Calculated properties

C18H12N6NiS4 (space group P-1) by DFT-LDA -> unit cell volume (41 atoms) 465.1 Å³, volume per atom 11.34 Å³
AgHg2AlS4 (space group I-42m, tetragonal) by r²SCAN -> conventional cell volume (Z = 2) 376.6 Å³
In2WO6 (space group P2/c, monoclinic) by r²SCAN -> conventional cell volume 436.3 Å³, number of formula units Z 4
Mg2CoSe3 (space group P2/m, monoclinic) by r2SCAN+rVV10 -> unit cell volume (12 atoms) 247.8 Å³, volume per atom 20.65 Å³
ScIrCo2 (space group P4/mmm, tetragonal) by DFT-LDA -> unit cell volume (4 atoms) 50.14 Å³
Na2Sr3YCuZn4Si5 (space group R3m, rhombohedral) by r2SCAN+rVV10 -> volume of the conventional unit cell (hexagonal axes) 1044 Å³, number of atoms in the cell 48
Cu2NiIn (space group P4/mmm) by r²SCAN -> volume of the unit cell (4 atoms) 53.40 Å³
RaBiO(BO3) (space group Pnma) by r²SCAN -> unit cell volume 460.9 Å³, number of atoms in the cell 28
Hg3CdSe (space group P4/nmm, tetragonal) by r2SCAN+rVV10 -> unit-cell volume (10 atoms) 279.1 Å³, volume per atom 27.91 Å³
NaHgSbSe4 (space group I-4, tetragonal) by MACE-MPA-0 (machine-learned potential) (remark: doubtful: it relaxed to a cell whose proportions differ from the given one's by over 8%) -> unit cell volume 478.9 Å³, number of atoms in the cell 14
Cd2Zn2S3Se (space group Cmm2, orthorhombic) by MACE-MPA-0 (machine-learned potential) -> volume of the unit cell (16 atoms) 382.9 Å³, volume per atom 23.93 Å³
ZnGaAlO4 (space group I-4, tetragonal) by r2SCAN+D3(BJ) -> cell volume 171.5 Å³, number of formula units Z 2
Be2CdZn3Se6 (space group P3m1, trigonal) by GGA-PBEsol -> volume of the conventional unit cell 256.3 Å³, number of atoms in the cell 12
Ta7NbN8 (space group P-6m2, hexagonal) by PET-OMat-S (machine-learned potential) -> conventional cell volume 172.3 Å³, number of formula units Z 1
PtCoNi2Si4 (space group Pm, monoclinic) by GFN1-xTB (tight binding) (remark: doubtful: it relaxed to a cell whose proportions differ from the given one's by over 8%) -> volume of the conventional unit cell (Z = 1) 111.4 Å³
InAlN2 (space group I-42d, tetragonal) by PET-MAD-S 1.6 (machine-learned potential) -> cell volume V 203.6 Å³, number of formula units Z 4
Ta2Rh2In (space group I4/mmm, tetragonal) by PET-OMat-S (machine-learned potential) -> conventional cell volume 172.1 Å³, number of formula units Z 2
KTlCrO3 (space group Cmcm) by PBE+U -> cell volume (Z = 4) 450.5 Å³
hexagonal close-packed Zn by B3LYP -> unit cell volume 33.78 Å³, number of atoms in the cell 2
Pb5CdSn2Se8 (space group Cm, monoclinic) by N12 -> unit cell volume (Z = 2) 887.0 Å³
AgCu5Ge5BO18 (space group P1) by r2SCAN+U -> unit cell volume (30 atoms) 493.5 Å³
Ta2GeP (space group Pc, monoclinic) by r²SCAN -> cell volume V 133.4 Å³, number of formula units Z 2
Ca2PdNiZn (space group Imm2) by PET-OMat-S (machine-learned potential) -> unit cell volume 205.5 Å³, number of atoms in the cell 10
wurtzite CuCl (space group P63mc) by PBE+D3(BJ) -> conventional cell volume 75.96 Å³, number of formula units Z 2, volume per atom 18.99 Å³